Simulation summary

Compound & Space group & Functional & Result \\
\hline
HfSiO4 & F-43m & r²SCAN+SOC & unit cell volume 550.3 Å³; number of formula units Z 4 \\
Zn3SSe2 & P63mc, #186 & DFT (PBE) & unit-cell volume (12 atoms) 268.3 Å³ \\
CuAuF6 & R-3, #148 & DFT (PBEsol) & unit cell volume (hexagonal axes, Z = 3) 333.9 Å³ \\
HfCoPt2 & P4/mmm & MACE-MPA-0 (machine-learned potential) & volume of the conventional unit cell 61.00 Å³; number of atoms in the cell 4 \\
Ag3BiS3 & R-3 & r2SCAN meta-GGA & cell volume (hexagonal axes) 950.9 Å³; number of atoms in the cell 42; volume per atom 22.64 Å³ \\
Al6CuPt & P4/mmm, #123 & PET-OMat-S (machine-learned potential) & unit cell volume (8 atoms) 122.2 Å³ \\
AgNiTi4 & P4/mmm, #123 & DFT (PBEsol) & cell volume V 92.33 Å³; number of atoms in the cell 6 \\
In4Hg3I4 & P-1, #2 & r²SCAN+rVV10 & unit cell volume (11 atoms) 374.4 Å³ \\
BaLaSiN3 & Cmce & r²SCAN+rVV10 & volume of the unit cell 754.1 Å³; number of formula units Z 8; volume per atom 15.71 Å³ \\
Ag4Ca2F9 & C2/c, #15 & r2SCAN meta-GGA & unit-cell volume (Z = 4) 881.4 Å³ \\
TlNiAlF6 & P-31c & PBE+U & unit-cell volume 234.7 Å³; number of atoms in the cell 18 \\
Ca3MgNi14 & R3m & r2SCAN meta-GGA & volume of the conventional unit cell (hexagonal axes) 731.7 Å³; number of atoms in the cell 54 \\